DFT results

Within r2SCAN+U, Fe3MnO16P4 in Pmn21, #31 is found to have an electron effective mass me* along the b direction of 6.3 m0 and an electron effective mass me* along the a direction of 21 m0.

Within r2SCAN+rVV10, ordered FeTe0.75Se0.25 in P1, #1 is found to have a dNN(Fe–Se) of 2.42 angstrom, a shortest Fe–Fe distance of 2.56 angstrom and a dNN(Fe–Te) of 2.59 angstrom.

BiCrLaO6 in Cc, #9 was studied in r2SCAN+U, where its incompressibility equals 130 GPa.

Within DFT (r2SCAN), InMn2Ti3 in P4/mmm, #123 is found to have a net magnetization of 0.0 μB/atom.

Within hybrid DFT (HSE06), NaO8Ta3 in Ibam, #72 (carriers: electrons) is found to have an effective mass m* of electrons along the axis of smallest mass from the HSE06 hybrid functional of 0.60 m0, a HSE06 electron effective mass along the heaviest direction of 2.68 m0, an assured electron density-of-states effective mass (HSE06) of 1.43 m0, an electron complexity factor (HSE06) of 1.4, an assured n-type complexity factor calculated with the HSE06 hybrid functional of 1.4 and a smallest HSE06 direct gap between the first and second conduction bands near the band edge of 0.84 eV.

Ac3Li2O9Os in P-3m1, #164 was studied in DFT (r2SCAN), where its n(O 2p) per atom summed over filled states equals 4.8 and its occupied O 2p band centre relative to EF equals -2.96 eV.

Within hybrid DFT (HSE06), holes in ErPdSb in F-43m is found to have a Seebeck coefficient at 300 K and a carrier concentration of 1e+18 cm⁻³ of 408 uV/K, a Seebeck coefficient at 300 K and a carrier concentration of 1e+19 cm⁻³ of 217 uV/K and a Seebeck coefficient at 300 K and a carrier concentration of 1e+20 cm⁻³ of 71 uV/K.

TiNbGaGe3 in C2 was studied in DFT (r2SCAN), where its mass density equals 7.39 g/cc, its E_coh per atom equals 4.64 eV atom⁻¹ and its D(EF) equals 0.316 per eV per atom.